First-principles data

- MgAs2O4 (No. 135), evaluated at temperature T = 300 K: r2SCAN median speed (heat carriers along the best direction) 2.7 km/s, median lifetime (heat carriers along the best direction) 17 ps
- SrLu2O4 (No. 62), evaluated at temperature T = 300 K: r2SCAN median speed (heat carriers along the best direction) 2.0 km/s, median lifetime (heat carriers along the best direction) 6.9 ps
- ZrSeS2 (P21/m), at 300 K: r²SCAN+rVV10 median speed (heat carriers along the best direction) 2.5 km/s, median lifetime (heat carriers along the best direction) 21 ps
- ZrSe2S (No. 11), evaluated at temperature T = 600 K: r²SCAN+rVV10 median speed (heat carriers along the worst direction) 1.6 km/s, median lifetime (heat carriers along the worst direction) 46 ps
- Ba2LuInSe5 (No. 36), evaluated at temperature T = 300 K: r²SCAN+rVV10 median speed (heat carriers along the worst direction) 1.3 km/s, median lifetime (heat carriers along the worst direction) 22 ps
- NaAg3O2 (No. 72), evaluated at temperature T = 300 K: r2SCAN median speed (heat carriers along the worst direction) 0.89 km/s, median lifetime (heat carriers along the worst direction) 6.4 ps
- ZnAl4O7 (No. 15), evaluated at temperature T = 300 K: r2SCAN median speed (heat carriers along the worst direction) 2.5 km/s, median lifetime (heat carriers along the worst direction) 7.9 ps
- CrMo2Se4S2 (Pc), at 300 K: r²SCAN+rVV10 median speed (heat carriers along the best direction) 2.7 km/s, median lifetime (heat carriers along the best direction) 29 ps